Task: estimate the r²SCAN result for Y2Zr2O5S2 in I4/mmm, tetragonal.
Answer: EFG V_zz (S) -0.77 ×10²¹ V/m², η of the EFG at S 0.00, unsigned quadrupole coupling constant (QCC) of S 1.28 MHz and highest S NQR frequency 0.642 MHz

Task: estimate the HSE result for BiFeO4 (bismuth iron oxide) in I4_1md, tetragonal.
Answer: theoretical band gap 0.97 eV

Task: estimate the r²SCAN result for Ti5S4 (titanium sulfide) in I4/m, tetragonal.
Answer: Drude plasma frequency 2.4 eV, square root of the mean-square Fermi velocity 0.19 ×10⁶ m/s, N(E_F) for both spins 0.98 per eV per atom, λ_e-ph 0.78, transport e-ph coupling strength (λ_tr) 0.77 and phonon energy ħω where cumulative λ_tr(ω) reaches λ_tr/2 25 meV

Task: estimate the HSE06+D3 result for a sheet of YBiO2I2 in P4mm (2 layers) (remark: doubtful).
Answer: surface ionisation energy 6.79 eV

Task: estimate the MACE-MPA-0 (machine-learned potential) result for NaLa2InTe4 (sodium lanthanum indium telluride) in P2/m, monoclinic.
Answer: bulk elastic modulus 26 GPa

Q: What does r²SCAN give for Sc2RuSn2 intermetallic in C2/m, monoclinic?
A: The bare Drude plasma energy is 2.78 eV, the minimum unscreened plasma energy over polarizations is 1.91 eV, the first (lowest) plasmon energy is 14.99 eV, the solar absorptance of an opaque sample is 47 %, the daylight transmission at 10 nm thickness is 25 % and the spectral width of the hyperbolic regime is 0.00 eV.

Task: estimate the r²SCAN result for Hf2Co3Ga4 intermetallic in Fmmm, orthorhombic.
Answer: EFG V_zz (Hf) 11.8 ×10²¹ V/m², η of the EFG at Hf 0.79, unsigned quadrupole coupling constant (QCC) of Hf 958 MHz, highest Hf NQR frequency 192 MHz, EFG V_zz (Ga) -6.21 ×10²¹ V/m² and η of the EFG at Ga 0.55

Task: estimate the r²SCAN result for MnCoRh4Ga2 in P4/mmm.
Answer: imaginary dielectric function ε_2 (interband only) at 0.5 eV 16, imaginary dielectric function ε_2 (interband only) at 0.75 eV 17, imaginary dielectric function ε_2 (interband only) at 1 eV 25, imaginary dielectric function ε_2 (interband only) at 1.25 eV 30, imaginary dielectric function ε_2 (interband only) at 1.5 eV 31 and imaginary dielectric function ε_2 (interband only) at 2 eV 25

Q: What does r2SCAN+U+rVV10 give for KAgCoBr4 (potassium silver cobalt bromide) in I-4, tetragonal?
A: The T_C is 0.83 K, the T_MFA is 1.5 K, the Curie–Weiss temperature is 1.5 K, the width of the magnon spectrum is 0.92 meV, the spin-wave exchange stiffness D is 0.93 meV Å² and the A_exch is 0.00 pJ/m.

Q: What does r²SCAN give for Ta2RuPt6 in C2/m?
A: The unsigned quadrupole coupling constant (QCC) of Ru is 58.0 MHz and the highest Ru NQR frequency is 17.0 MHz.

Task: estimate the r2SCAN with HSE06 band edges result for Li at the Zn position in chalcopyrite ZnSiP2 (at the allowed chemical potentials that minimize its formation energy).
Answer: formation energy E_f of the defect with charge 0 for a Fermi level at the top of the valence band 1.37 eV and formation energy E_f of the defect with charge -1 for a Fermi level at the top of the valence band 1.41 eV

Task: estimate the r²SCAN result for CoNi4Ru intermetallic in C2/m, monoclinic.
Answer: PDOS(E_F) of cobalt 3d orbitals per eV per atom of Co 0.53, PDOS(E_F) of nickel 3d orbitals per eV per atom of Ni 0.60 and PDOS(E_F) of ruthenium 4d orbitals per eV per atom of Ru 0.72

Task: estimate the r²SCAN result for Pd8Cu2Ge (palladium copper germanide) in C2/m, monoclinic.
Answer: PDOS(E_F) of palladium 4d orbitals per eV per atom of Pd 0.73, PDOS(E_F) of copper 3d orbitals per eV per atom of Cu 0.21, PDOS(E_F) of germanium 4s orbitals per eV per atom of Ge 0.072 and PDOS(E_F) of germanium 4p orbitals per eV per atom of Ge 0.20

Task: estimate the r2SCAN+rVV10 shifted to the HSE06 gap result for NaLiPaBr6 (sodium lithium protactinium bromide) in P-31c, trigonal.
Answer: direct absorption edge (α = 1 μm⁻¹) 4.59 eV, theoretical absorption edge offset above E_g 1.24 eV, direct absorption edge (α = 10 μm⁻¹) 5.91 eV, optical absorption coefficient for vertical transitions at a wavelength of 589 nm 0.00 per μm and ideal solar cell efficiency for a 0.5 μm thick absorber with direct absorption only 0.3 %

Q: What does r²SCAN give for YRu4B4 (yttrium ruthenium boride) in I4_1/acd, tetragonal?
A: The shortest B–B bond length is 1.80 Å, the minimum Ru–B interatomic distance is 2.12 Å and the minimum Y–Ru interatomic distance is 2.91 Å.

Q: What does r²SCAN give for Sc5SiSe5 (010) in C2/m, monoclinic (terminated by Sc5SiSe5 over Sc5SiSe5)?
A: The work function Φ is 3.88 eV.